Formula	Symmetry	Case	Functional	Remark	Result
As4Ni6Y	P-6m2	-	r2SCAN	-	formation energy -0.49 eV/atom
GaNb2Pt9	P4/mmm	-	r2SCAN	-	mean Nb Bader volume 11.6 Å³; mean Pt Bader volume 16.8 Å³; mean Ga Bader volume 11.1 Å³
F2GeO4V2	Pnma	-	r2SCAN+U	-	bulk modulus 117 GPa
F6Ge2RbTl	C2/c	-	r2SCAN	-	formation energy -2.36 eV/atom
Ni2GaO2(BO3)	Pbam	-	r2SCAN+U	-	root-mean-square displacement of Ni along one axis at 0 K 0.038 Å; root-mean-square displacement of Ga along one axis at 0 K 0.036 Å; root-mean-square displacement of B along one axis at 0 K 0.049 Å; root-mean-square displacement of O along one axis at 0 K 0.051 Å
C10H6Cd2Cl4CuN4O4	C2/c	-	r2SCAN+rVV10	-	average Cu Bader charge 1.20 e; average Cd Bader charge 1.27 e; average C Bader charge 0.80 e; average O Bader charge -1.22 e; average N Bader charge -1.30 e; average H Bader charge 0.17 e
KCr2Te4	P21/m	-	r2SCAN+rVV10	the magnetic order is undecided	largest atomic magnetic moment 3.06 Bohr magnetons; magnetisation μ0M 0.30 T; abs(P(EF)) 41 %; energy gain of the FM state over the most stable alternative spin configuration 0.0 meV per magnetic atom
As2CuLuZn	P3m1	-	r2SCAN	-	total magnetic moment per atom 0.00 μB per atom
murdochite-type MnNi6O8	-	-	r2SCAN+U	-	total magnetic moment per atom 0.20 μB per atom
GaNiSc2	-	thin film exposing the (110) face, thickness ≈ 9 Å, indices referred to the ordered cell	vdW-DF-cx	-	WF 3.81 eV
AlGe3Ti2	Amm2	-	r2SCAN	-	CIELAB lightness L* 76; redness (a*) 0.00; b* value -1; chroma C* 1
Fm-3m Pd(100) on Fm-3m NaCl(100)	-	-	r2SCAN+rVV10 with HSE06 band edges	this method failed a lab check: a barrier's change between two metals on one substrate	n-type barrier height 2.47 eV; p-type barrier height 4.21 eV
Ca2GeAs2	Cmc21	-	r2SCAN	-	effective electron mass in the a direction 0.14 m_e; electron effective mass along the c axis 0.78 m_e; me* along b 2.7 m_e
AgMg2Rh2Sc5	P4/mbm	-	r2SCAN	-	Sc 3d PDOS at EF (states/eV/Sc atom) 1.02; Rh 4d PDOS at EF (states/eV/Rh atom) 0.23; Ag 4d PDOS at EF (states/eV/Ag atom) 0.058
MgNZr3	Pm-3m	(111)-oriented surface	r2SCAN+rVV10	-	specific surface energy 2.10 J/m²
CaPPt	P-6m2	-	PBEsol	-	formation energy -1.15 eV/atom
NpNi4Hg	F-43m	-	r2SCAN	-	ħω_p (intraband, unscreened) 1.80 eV; lowest plasmon excitation energy 11.74 eV; solar absorptance of an opaque sample 41 %; T_vis of a 10 nm film 20 %; average imaginary part of the interband relative permittivity (800–2500 nm) 49
CuAu-I ordered As2GaIn	P-4m2	Si-vacancy pair (Si_Ga–V_Ga), ordered mixed crystal	HSE06	Si_Ga–v_Ga(-2) can rearrange into a lower defect; Si_Ga–v_Ga can rearrange into a lower defect; v_Ga can rearrange into a lower defect	binding energy of the complex (Fermi level at the conduction band minimum, positive if bound) 0.88 eV
Fe5HfTi4	P4/mmm	-	r2SCAN	-	CIELAB lightness L* 81; redness (a*) 1; b* value -1; chroma C* 2
Ag5Cl8Cr	Cmmm	-	r2SCAN+U	-	effective electron mass in the a direction 14 m_e
Al6Ge2Ru	P-62m	-	r2SCAN	-	second-order elastic constant C11 171 GPa; second-order elastic constant C12 81.9 GPa; second-order elastic constant C13 53.1 GPa; second-order elastic constant C33 149 GPa; second-order elastic constant C44 41.0 GPa
Al17Fe4Si6Yb5	P4/mmm	-	r2SCAN	-	Yb 5d electron count per atom (filled states) 2.4; normalized first moment of the occupied Yb 5d projected density of states about EF -3.52 eV; Yb 4f electron count per atom (filled states) 13.7; normalized first moment of the occupied Yb 4f projected density of states about EF -0.52 eV; Fe 3d electron count per atom (filled states) 7.2; normalized first moment of the occupied Fe 3d projected density of states about EF -1.98 eV
NdSe2	P2_1/c	-	r2SCAN+rVV10	-	modulus of rigidity 41.6 GPa; Young's modulus 105 GPa; Poisson's ratio 0.26; density 6.76 g/cm3; incompressibility K 74.1 GPa; universal anisotropy index A^U 0.38
Rh2Pt5	C2/m	+1% uniaxial strain along [100]	r2SCAN	-	volume 14.9 Å³ per atom
Sb2ZnZr6	P-62m	-	r2SCAN	-	formation energy -0.62 eV/atom
L10 FeNi	-	+0.75% [110] uniaxial strain	r2SCAN	-	lowest zone-centre optic mode frequency (negative when imaginary) 209.3 1/cm
Ni6TiW	P-6m2	-	r2SCAN	-	computed band-gap energy 0.00 eV
Ni2In-type AlZr2	-	-	r2SCAN	-	Zr 4d electron count per atom (filled states) 3.1; normalized first moment of the occupied Zr 4d projected density of states about EF -1.39 eV; Al 3p electron count per atom (filled states) 2.4; normalized first moment of the occupied Al 3p projected density of states about EF -1.96 eV
Na3Pu2S6Sc	C2/m	-	r2SCAN	-	total magnetic moment per atom 0.00 μB per atom
As2La	P2_1/c	-	r2SCAN+rVV10	-	root-mean-square displacement of La along one axis at 298 K 0.080 Å; root-mean-square displacement of As along one axis at 298 K 0.089 Å
Mg2N2Sr	P-3m1	-	WC	-	computed band-gap energy 1.80 eV
CeCs2S3	Cmcm	-	r2SCAN+rVV10	-	E_hull 65 meV per atom; energy of cohesion 4.27 eV/atom; density 3.78 g/cm3